| crystal | space group | case | functional | remark | result |
|---|---|---|---|---|---|
| Al2Ag3La(10-10) surface | #191 | top layer half a layer of Al, then 2 Ag and, on the other side, top layer half a layer of Al, then LaAg | r²SCAN | - | mean surface energy γ 1.18 J m-2; mean tensile surface stress averaged over in-plane directions 0.6 N/m |
| Sr2Ca2SbBiO | #107 | under uniaxial strain of +2% in the [001] direction, other dimensions fixed | PBEsol | doubtful | static dielectric constant 23.3 |
| AuIr3Y2Si4 | #115 | - | r²SCAN | - | plasma energy 4.24 eV; RMS Fermi velocity 5.00 ×10⁵ m/s; product of electrical resistivity ρ and carrier mean free path λ 14.2 ×10⁻¹⁶ Ω m²; lowest Drude plasma frequency 2.17 eV; maximum plasma energy ħω_p 4.96 eV; ρλ along the most favorable axis 10.4 ×10⁻¹⁶ Ω m² |
| K2Pb(SeO4)2 | R-3m | - | r2SCAN shifted to the HSE06 gap + SOC | - | ordinary refractive index at 589 nm 1.83; refractive index n in the crystallographic c direction at λ = 589 nm 1.84 |
| CuNiW | #65 | - | PBEsol | - | E_form 0.24 eV atom⁻¹ |
| film of Ge4As2Te7 (0001) [R-3m] on ScCl3 (0001) [R-3] | - | - | r2SCAN+rVV10 | - | work of interfacial separation 0.185 J m-2; shortest nearest-neighbor distance across the interface 3.69 Å; interfacial dipole energy 0.00923 eV |
| Ag (111)–BeAl2O4 (100) interface | - | - | r2SCAN+rVV10 | this method failed a lab check: a work of adhesion's change between two substrates | work of separation (WoS) 1.14 J m-2; work of adhesion Wad (at most 2γ_metal) 1.14 J m-2; contact angle 94 deg |
| In3PSb2 | P-3m1 | neutral P-on-Sb antisite, 24-atom cell, from the pure elements | PBEsol | - | energy of formation 0.14 eV |
| Zr4N3 | #166 | - | linear response in r2SCAN | - | EPC constant λ 0.67 |
| ZrSrSi2O7 | #14 | - | r²SCAN | - | root-mean-square displacement of silicon atoms along a at 298 K 0.066 Å; square root of the b-axis mean-square displacement of Si at 298 K 0.072 Å; root mean square atomic displacement (Si, ∥ c, 298 K) 0.066 Å; root-mean-square displacement of oxygen atoms along a at 298 K 0.094 Å; square root of the b-axis mean-square displacement of O at 298 K 0.093 Å; root mean square atomic displacement (O, ∥ c, 298 K) 0.089 Å |
| RuRbCs2F6 | #225 | - | r²SCAN | - | net magnetization 0.10 μ_B/atom |
| CrMn2Te6 | #162 | - | HSE06 | - | calculated bandgap 0.00 eV |
| Au2PtF8 | #2 | - | r2SCAN+rVV10 | without LO-TO splitting | top zone-centre optical mode 584 cm-1 |
| Sn2Se3(001) surface | #62 | film thickness 21.4 Å | HSE06 | - | surface EA 4.54 eV |
| NiNbTe5 | #63 | - | HSE06 | - | calculated bandgap 0.00 eV |
| Pu3PbTl2O12 | #5 | - | r²SCAN | - | net magnetization 0.00 μ_B/atom |
| Dy2Se2S | Immm | - | r2SCAN+rVV10 | - | E_form -2.24 eV atom⁻¹ |
| V2Mg2SrO8 | #110 | - | r2SCAN + SOC | - | VB spin splitting 0.00 meV; conduction-band spin splitting 0.00 meV |
| InZr2N | #63 | - | r²SCAN | - | E_form -1.14 eV atom⁻¹ |
| MnRb3H5 | #140 | - | r²SCAN | - | mean local plus induced spin moment per Mn atom 5 Bohr magnetons |
| MnCd2PbO6 | #14 | - | r2SCAN+U | - | volume 11.8 Å³/atom |
| Ru4Ni3PdP4 | P-43m | - | BEEF-vdW | - | E_form -0.48 eV atom⁻¹ |
| PaTlKI6 | #163 | - | r2SCAN+rVV10 | - | number of electrons in occupied 5f states per Pa atom 1.8; band center ε_5f − E_VBM of occupied Pa states -0.91 eV; number of electrons in occupied 5p states per I atom 5.3; band center ε_5p − E_VBM of occupied I states -2.53 eV |
| Mn2Zr | #194 | - | r²SCAN | metallic, and in good metals electrons carry most of the heat | B/G ratio 1.07; speed of sound (longitudinal) 5.34 km/s; speed of sound (transverse waves) 3.44 km/s; average speed of sound 3.78 km/s; θ_Debye 441 K; minimum lattice contribution to the thermal conductivity 1.0 W/(m K) |
| AlSiP3 | #62 | - | r²SCAN | - | Frohlich constant for electrons 0.263; electron polaron binding energy Ep 11 meV; electron polaron mass 0.32 m₀; hole Fröhlich coupling constant 0.362; hole polaron stabilization energy 15 meV; mean polar LO phonon energy 42 meV |
| Ti2W5Fe6 | R-3m | double counting: fixed, bands: r2scan, kelvin: 600 | r2SCAN+DMFT at 600 K with a fixed double counting, paramagnetic | - | Eg (DMFT, paramagnetic) 0.0 eV; max. long-lived local moment mz (DMFT, PM phase) 0.56 Bohr magnetons |
| film of Zr3O (0001) [R-3c] on BaTiSi3O9 (11-20) [P-6c2] | - | - | r2SCAN+rVV10 | this method failed a lab check: work of separation | work of interfacial separation 2.29 J m-2 |
| Pa5CN4 | Immm | - | r²SCAN | - | volume 15.4 Å³/atom |
| WTaSrNaO6 | #99 | - | r²SCAN | - | E_form -2.75 eV atom⁻¹ |
| SbP5O14 | Pnma | - | r²SCAN | - | ΔE_hull 0.0 meV per atom; cohesive energy 5.07 eV atom⁻¹; crystallographic density Dx 3.24 g cm⁻³; formation enthalpy with spin-orbit coupling -2.105 eV atom⁻¹ |
| Pb2Cd2RbCs3 | #6 | - | r²SCAN | - | number of electrons in occupied 5p states per Cs atom 6.0; band center ε_5p − E_VBM of occupied Cs states -10.20 eV; number of electrons in occupied 4p states per Rb atom 6.0; band center ε_4p − E_VBM of occupied Rb states -12.83 eV; number of electrons in occupied 4d states per Cd atom 10; band center ε_4d − E_VBM of occupied Cd states -8.79 eV |
| Ga2Al4N3P3 | #8 | - | HSE06+D3(BJ) | - | volume 14.7 Å³/atom |